Simulation summary

| crystal | space group | system | theory | remark | result |
|---|---|---|---|---|---|
| BiCrO₄ | #13 | - | r²SCAN+U+rVV10 | - | magnetization M 0.2 μB/atom |
| Sr₈Bi₅As | #82 | - | r²SCAN+rVV10 | - | ΔHf -1.1 eV/atom |
| Ca₂TiO₄ | #62 | at 600 K | r2SCAN meta-GGA | - | lattice thermal conductivity κL of an individual 100 nm crystallite along the a axis 1.9 W/(m K); phonon thermal conductivity in the b direction inside one 100 nm grain 3.2 W/(m K); lattice contribution to the thermal conductivity along c within one grain of size 100 nm 3.1 W/(m K) |
| C17H13F3N2O3S | P-1 | - | r²SCAN+rVV10 | - | E_hull 394 meV atom⁻¹; crystal binding energy relative to isolated atoms 4.97 eV/atom; mass per unit volume 1.52 g/cm3 |
| Sc₃PTe₂ | #15 | - | DFT (PBEsol) | - | atomic volume 22 Å³ per atom |
| NiAl4Si | P4/mmm | - | r2SCAN meta-GGA | - | min. optical phonon freq. at Γ (imag. as negative) 186.5 1/cm |
| In₂C₄As₂N₂H₁₆Se₇ | #15 | - | r²SCAN+rVV10 | - | mass per unit volume 3.42 g/cm3; energy relative to competing phases 24 meV atom⁻¹; crystal binding energy relative to isolated atoms 3.57 eV/atom |
| MgHfNiZn | #216 | - | DFT (PBEsol) | - | atomic volume 15 Å³ per atom |
| BaTe(100)/TaON(100) heterojunction | - | - | r²SCAN+rVV10 with HSE06 band edges | - | valence-band offset (BaTe minus TaON) 1.89 eV; conduction-band offset (BaTe minus TaON) 0.859 eV |
| Co₃Pt₂Cu₃ | #47 | neutral missing Pt atom (next to 4 Co and 8 Cu), 32-atom cell | r2SCAN meta-GGA | - | density of electronic states g(E) within roughly 0.4 eV on either side of the Fermi level 0.548 states/eV per atom; spin polarization ratio near the Fermi energy -53.83 %; net spin magnetic moment per cell 26.17 μB; maximum spin magnetic moment on a single atom 2.063 μB |
| Ba₃Au₂Zn₃ | #63 | - | r2SCAN meta-GGA | - | hyperbolic window width 0.00 eV; average interband contribution to Im(ε) in the 800–2500 nm range 40 |
| La₂Pt₄BiSb₃ | #115 | - | r2SCAN meta-GGA | - | CIE L* 76; CIELAB red-green coordinate a* -1; color parameter b* 4; C*ab 4 |
| Ra₂AgF₈ | #71 | - | r2SCAN meta-GGA | - | average Ag Bader charge 1.55 e; average Ra Bader charge 1.78 e; average F Bader charge -0.64 e |
| HfScZn₂ | #225 | on the lattice of HfTiZn2 | DFT (PBEsol) | - | min. optical phonon freq. at Γ (imag. as negative) 163.1 1/cm; electron-phonon interaction constant lambda 0.339; electron mean free path λ (300 K) 3.605 nm |
| K2Be(SeO4)2·2H2O | P21/c | - | r2SCAN meta-GGA | - | electron effective mass along a direction 13° from [001] 0.68 m_0; electron effective mass along the b axis 0.69 m_0; effective electron mass at 13° to the a* axis 0.72 m_0 |
| Co₃SnO₈ | #186 | - | r²SCAN+U | - | E_hull 187 meV atom⁻¹; mass per unit volume 5.59 g/cm3; E_form (SOC) -1.067 eV/atom |
| Sr2CaPt2 | Immm | - | r2SCAN meta-GGA | - | orbital-resolved DOS at EF for Sr 4d (eV⁻¹ per Sr atom) 0.31; orbital-resolved DOS at EF for Ca 3d (eV⁻¹ per Ca atom) 0.21; orbital-resolved DOS at EF for Pt 5d (eV⁻¹ per Pt atom) 0.18 |
| CO₂ phase I | - | at 4 GPa | r²SCAN+D3(BJ) | - | min. optical phonon freq. at Γ (imag. as negative) 109.0 1/cm |
| Y₂Mn₃Ge₅ | #72 | - | r2SCAN meta-GGA | - | Vzz(Y) 2.19 ×10²¹ V/m²; Y-site field-gradient asymmetry parameter 0.35 |
| Sr₂CoTaO₆ | #225 | H interstitial defect | r²SCAN with HSE06 band edges | - | zero-phonon line (ZPL) for hole capture at q = 0 2.98 eV; mean energy of the phonons coupled to hole capture by a centre of charge 0 96 meV; Eem (radiative h⁺ capture, initial charge 0) 2.35 eV |
| CuScHfS₄ | #74 | missing Sc atom, in the growth that favours it most | r²SCAN with HSE06 band edges | further charges may be stable | defect formation energy E^f for a mid-gap Fermi level 2.30 eV |
| BaZn₂As₂ | #164 | +1% biaxial strain in the (0001) plane | HSE06 hybrid DFT | - | calculated smallest direct gap 0.722 eV; optical transition energy (median) 3.763 eV |
| Sr₂Ag₂AsPO₈ | #38 | -2% uniaxial strain along [010] | r2SCAN meta-GGA | - | min. optical phonon freq. at Γ (imag. as negative) 27.09 1/cm; direction-averaged optical dielectric constant 3.312; long-wavelength index of refraction (isotropic average) 1.820 |
| NaBa₅Pd₂ | #71 | - | r2SCAN meta-GGA | - | magnetization M 0.1 μB/atom |